Computed values

Calculations on La4Ta2O11 (P-1) with SevenNet-l3i5 (machine-learned potential) yield a frequency of the lowest Γ-point optical mode (negative values denote imaginary frequencies) of 42.01 cm^-1.
With GGA-PBEsol, we obtain for SnPbSi (#44) (on the lattice of SnGeSi) a frequency of the lowest Γ-point optical mode (negative values denote imaginary frequencies) of -72.66 cm^-1.
With MEAM (force field), we obtain for MoPt$_{3}$ (#59) (+1.6% biaxial strain in the (100) plane, other dimensions held) a frequency of the lowest Γ-point optical mode (negative values denote imaginary frequencies) of 56.32 cm^-1.
With GGA-PBEsol, we obtain for Ge$_{5}$S$_{3}$Se$_{2}$ (#12) a frequency of the lowest Γ-point optical mode (negative values denote imaginary frequencies) of -87.82 cm^-1.
Calculations on Ni$_{2}$AuGa (#123) (-1.2% biaxial strain in the (001) plane) with HSE yield a frequency of the lowest Γ-point optical mode (negative values denote imaginary frequencies) of 90.19 cm^-1.
Calculations on ZrCoNiZn (F-43m) (+1% uniaxial strain along [111]) with GGA-PBEsol yield a frequency of the lowest Γ-point optical mode (negative values denote imaginary frequencies) of 152.2 cm^-1.
With GGA-PBEsol, we obtain for SrBiPO6 (P312) (on the lattice of BaBiPO6) a frequency of the lowest Γ-point optical mode (negative values denote imaginary frequencies) of 86.86 cm^-1, a direction-averaged optical dielectric constant of 4.368 and a n$_{avg}$ (long-wavelength limit, mean over directions) of 2.090.
With r²SCAN, we obtain for Al2NP (Pmn21) (-2% biaxial strain in the (001) plane) a frequency of the lowest Γ-point optical mode (negative values denote imaginary frequencies) of 105.8 cm^-1, an orientation-averaged phonon thermal conductivity at room temperature of 42.28 W/m·K and an average lattice thermal conductivity of the isotopically pure crystal at room temperature of 42.29 W/m·K.